Simulation summary

With r²SCAN+rVV10, we obtain for LuSCl (Pmmn) a formation energy relative to the convex hull of 0.0 meV per atom, a cohesive energy Ec of 5.47 eV per atom and a density of 5.35 g/cm3.
With r2SCAN, we obtain for PtSnO4 (P2/m) a formation energy relative to the convex hull of 27 meV per atom, a cohesive energy Ec of 4.60 eV per atom, a density of 9.10 g/cm3 and a formation energy per atom including spin-orbit coupling of -1.235 eV per atom.
Calculations on BiInBr4 (C2/c) with r²SCAN+rVV10 yield a formation energy relative to the convex hull of 100 meV per atom, a cohesive energy Ec of 2.61 eV per atom, a density of 4.90 g/cm3 and a formation energy per atom including spin-orbit coupling of -0.690 eV per atom.
Calculations on KCoFe(PO4)2 (P21/c) with r²SCAN+U yield a formation energy relative to the convex hull of 0.0 meV per atom and a density of 3.39 g/cm3.
With r²SCAN+rVV10, we obtain for FrNiPS4 (I4/mcm) a formation energy relative to the convex hull of 55 meV per atom, a density of 3.35 g/cm3 and a formation energy per atom including spin-orbit coupling of -0.708 eV per atom.
Calculations on C8H8BF2LiN2O4 (P21/m) with r²SCAN+rVV10 yield a formation energy relative to the convex hull of 227 meV per atom, a cohesive energy Ec of 5.07 eV per atom and a density of 1.61 g/cm3.
Calculations on K3PrTm2Te6 (C2/m) with r²SCAN+rVV10 (remark: 4f levels left out) yield a formation energy relative to the convex hull of 5 meV per atom, a density of 5.36 g/cm3 and a formation energy per atom including spin-orbit coupling of -1.625 eV per atom.
Calculations on LiMn2Cr3O8 (R3m) with r²SCAN+U yield a formation energy relative to the convex hull of 7 meV per atom and a density of 4.58 g/cm3.
With r²SCAN+rVV10, we obtain for Cs2CuPS4 (Fddd) a formation energy relative to the convex hull of 43 meV per atom, a cohesive energy Ec of 3.61 eV per atom and a density of 3.56 g/cm3.
Experiment gives MgIn2S4 (spinel, Fd-3m) a density of 4.132 g/cm³ (X-ray density). With r²SCAN+rVV10, we obtain for magnesium indium sulfide (R-3m) a formation energy relative to the convex hull of 38 meV per atom, a cohesive energy Ec of 3.79 eV per atom and a density of 3.83 g/cm3.
Calculations on CeTe2Br2 (C2/m) with r²SCAN+rVV10 yield a formation energy relative to the convex hull of 116 meV per atom, a cohesive energy Ec of 3.83 eV per atom, a density of 5.26 g/cm3 and a formation energy per atom including spin-orbit coupling of -1.365 eV per atom.
With r2SCAN, we obtain for NaAg2HCl4 (Fmm2) a formation energy relative to the convex hull of 50 meV per atom, a cohesive energy Ec of 2.73 eV per atom and a density of 3.68 g/cm3.
Calculations on Sr2Mn2O4Te (Pnma) with r2SCAN yield a formation energy relative to the convex hull of 0.0 meV per atom, a cohesive energy Ec of 5.03 eV per atom, a density of 4.97 g/cm3 and a formation energy per atom including spin-orbit coupling of -2.392 eV per atom.
Calculations on BaScReO6 (P312) with r2SCAN yield a formation energy relative to the convex hull of 66 meV per atom, a cohesive energy Ec of 6.14 eV per atom, a density of 5.55 g/cm3 and a formation energy per atom including spin-orbit coupling of -2.723 eV per atom.
With r²SCAN+U, we obtain for HgMnO3 (P-1) a formation energy relative to the convex hull of 44 meV per atom, a density of 8.42 g/cm3 and a formation energy per atom including spin-orbit coupling of -1.251 eV per atom.
With r2SCAN, we obtain for Bi3ZrNbO9 (P21) a formation energy relative to the convex hull of 5 meV per atom, a cohesive energy Ec of 5.43 eV per atom, a density of 7.95 g/cm3 and a formation energy per atom including spin-orbit coupling of -2.145 eV per atom.